Computed values

Calculations on the rutile-structured MgF2(110)/Zr(0001) interface with r2SCAN+rVV10 (remark: this method failed a lab check: a work of adhesion's change between two substrates) yield a separation work of 1.05 J/m2, a work of adhesion (capped at twice the metal surface energy) of 1.05 J/m2 and a θc of 117 °.
Calculations on SmHI2 [P63/mmc] with rev-vdW-DF2 (remark: 4f levels left out) yield an IP of the freestanding monolayer of 6.36 eV, a calculated difference between the minimum direct gap and the fundamental band gap of the freestanding monolayer of 0.06 eV, a calculated bulk-to-monolayer band-gap widening of 0.54 eV and a ΔE_vac across an isolated layer of 0.00 eV.
Calculations on CuGaSeS [Cc] with DFT-r2SCAN yield a single-crystal elastic constant C46 of 0.3 GPa.
With r2SCAN+rVV10 with HSE06 band edges, we obtain for rhombohedral Al2O3(01-12) covered by TaN(11-20) [P-6m2] (remark: this method failed a lab check: a barrier's change between two metals on one substrate) an electron injection barrier of 3.70 eV and a hole injection barrier of 4.50 eV.
With DFT-HSE06, we obtain for the (1 1 -2) La2Si3O9 surface [C2/m] (terminated by O over O and 2 O, from the bulk band edges) a surface electron affinity (EA) of 1.6 eV.
Calculations on BiPoBr [P3m1] with r2SCAN+rVV10 yield an energy spacing of the two uppermost valence bands of 0.45 eV.
With HSE06 + SOC, we obtain for AgAlSnTe4 [I-4] a 600 K thermoelectric power (TEP) without doping of -49 μV/K and a 900 K thermoelectric power (TEP) without doping of -68 μV/K.
Calculations on ordered Sr0.5Ca0.5ClBr [P-1] with DFT (LDA) yield a calculated minimum direct band gap of 4.635 eV.
Calculations on ordered Cs1.5Li0.5MgCl4 [P-3m1] with r2SCAN+rVV10 yield a size of the Mg NMR quadrupolar coupling CQ of 5.40 MHz and a highest ν_NQR(Mg) of 1.62 MHz.
With r2SCAN+rVV10, we obtain for Mg3BiSb [P-1] a single-crystal elastic constant C24 of 9.4 GPa, a single-crystal elastic constant C25 of 0.4 GPa, a single-crystal elastic constant C26 of 0.9 GPa, a single-crystal elastic constant C34 of 1.6 GPa, a single-crystal elastic constant C35 of 0.2 GPa and a single-crystal elastic constant C36 of 0.2 GPa.
With r2SCAN shifted to the HSE06 gap, we obtain for Ba4AgSb3O12 [Im-3m] a direct optical absorption coefficient α at λ = 589 nm of 2.1 per μm and an ideal PCE at 0.5 μm absorber thickness (direct transitions only) of 22.8 %.
With DFT-r2SCAN, we obtain for Mg2Co5SnB2 [P4/mbm] a DOS at the Fermi level (SOC included) of 0.29 per eV per atom.